Formula, Theory, Remark, N(E_F) [per eV per atom], Sommerfeld parameter γ without mass enhancement [×10⁻⁴ k_B/K per atom]
amorphous Ta50Y50, r2SCAN, a learned potential made the glass, 1.1, 3.1